First-principles data

Crystal, Space group, System, Functional, Remark, Result, experiment
Y₃Pd₁₂Sn, P4/mmm, -, r²SCAN, -, calculated band gap with spin-orbit coupling 0.00 eV, -
Mo(110) on NbC(001) (rock salt structure), -, -, r2SCAN+rVV10, -, work of separation 3.74 J/m²; work of adhesion (at most twice the metal's surface energy) 3.74 J/m²; contact angle 84 degrees; spacing 1.50 Å, -
RbFeCoAs₂, I-4m2, -, r²SCAN, -, formation energy -0.36 eV per atom, -
RbSr₂CoO₄, Cmcm, -, r2SCAN+U, -, mean field temperature 81 K; Curie Weiss temperature -90 K, -
Cr₂VTe₄, C2/m, -, r²SCAN, -, elastic constant (C46) 4.6 GPa, -
"non-crystalline Si–C (20 at.% Si and 80 at.% C, density 2.629 g/cm³)", -, -, r2SCAN+rVV10, a learned potential made the glass, harmonic heat capacity (100 K) 0.151 J/(g K); harmonic heat capacity (150 K) 0.306 J/(g K); harmonic heat capacity (200 K) 0.464 J/(g K); harmonic heat capacity (250 K) 0.613 J/(g K); harmonic heat capacity (300 K) 0.746 J/(g K); harmonic heat capacity (400 K) 0.963 J/(g K), -
wurtzite AlN, P6₃mc, V_Al–Zn_Al center, PBE0, Zn_Al–v_Al(-4) may not be converged; Zn_Al–v_Al can rearrange into a lower defect, transition level above valence band (-3/-4) 3.88 eV, -
Rb₃Ca₂PuO₆, C2/m, -, r²SCAN, -, nearest neighbours (Pu–O) 2.17 Å; nearest neighbours (Ca–O) 2.40 Å; nearest neighbours (Rb–O) 2.84 Å, -
Cd₄HgS₃Se₂, R3m, -, PBEsol, doubtful: the gap is so narrow that the bands may be inverted, hole mass (harmonic mean over directions) 0.124 m_e, -
Ag5MgSbO6, P-31c, -, r²SCAN, -, "rms displacement at 298 K (O, c) 0.085 Å; rms displacement at 298 K (O, perpendicular to c) 0.092 Å", -
Ta₃P, P4₂/n, -, r²SCAN, -, formation energy -0.67 eV per atom, -
BaSr₂Bi₂, P-3m1, -, HSE06 + SOC, -, undoped Seebeck coefficient (600 K) -494 μV/K; undoped Seebeck coefficient (900 K) -376 μV/K, -
LaAsS, Pnma, holes, r2SCAN + SOC, "The undoped crystal's own electrons and holes change the coefficient by 10 μV/K or more up to 10¹⁸ per cm³ at 300 K, up to 10¹⁹ at 600 K and up to 10²⁰ at 900 K, and the second set's often at heavier doping and lower temperature too. Those values, of which some even have their sign reversed, hang on the gap, and on giving electrons and holes the same relaxation time. r2SCAN usually makes a gap too narrow. HSE06 gives these bands a gap of 0.10 eV", Seebeck coefficient at 900 K (doping 1e+18 per cm³) -51 μV/K; Seebeck coefficient at 900 K (doping 1e+19 per cm³) -22 μV/K; Seebeck coefficient at 900 K (doping 1e+20 per cm³) 95 μV/K; Seebeck coefficient at 900 K (doping 1e+21 per cm³) 71 μV/K, -
Hf2Zn2In, P4/mbm, -, r²SCAN, -, field gradient Vzz (Hf) -21.7 ×10²¹ V/m²; field gradient's asymmetry (Hf) 0.45; quadrupole coupling size (Hf) 1769 MHz; highest NQR line (Hf) 371 MHz; field gradient Vzz (Zn) -5.59 ×10²¹ V/m²; field gradient's asymmetry (Zn) 0.98, -
BaMg₂Al₂N₄, Cm, -, r²SCAN, -, shear modulus 94.4 GPa; Young's modulus 230 GPa; Poisson ratio 0.22; density 4.25 g/cm³; hydrostatic bulk modulus 136 GPa; universal anisotropy index 0.15, -
BaSrHfZrO6, P21, -, r2SCAN + SOC, -, valence spin splitting 0.00 meV; conduction spin splitting 0.00 meV; conduction spin splitting coefficient α 0.08 eV Å, -
VSCl, C2/m, -2.4% uniaxial strain along [010], r2SCAN+D3(BJ), -, calculated band gap 0.00 eV, -
Rh7B3, P63mc, "neutral B vacancy, B-rich", r²SCAN, -, formation energy 1.58 eV, -
Rb2PbMgF6, Fm-3m, -, r²SCAN, -, volume 17.0 Å³ per atom, -
CuGa2, Fm-3m, -, r²SCAN, -, states at the Fermi level 0.29 per eV per atom, -
SiC, P3m1, "N_C defect, 1a site at (0, 0, 0.55)", HSE06, -, transition level above valence band (+1/0) 2.58 eV; transition level below conduction band (+1/0) 0.05 eV, "SiC (4H, P63mc): defect level below the conduction band 61 meV (for N, donor, hexagonal C site); SiC (phase not stated): defect level below the conduction band 0.08 eV (for N, donor, approximate)"
C9H4N2O4Pb, P21/c, -, HSE06, -, calculated least direct gap 4.05 eV; calculated band gap with spin-orbit coupling 3.99 eV; calculated least direct gap with spin-orbit coupling 3.99 eV, -
RaIrCl₆, C2/c, -, HSE06, -, calculated least direct gap 1.32 eV, -
(130)-oriented Zr₄GaN₂ surface, Cmcm, -, r²SCAN, -, surface energy 1.68 J/m², -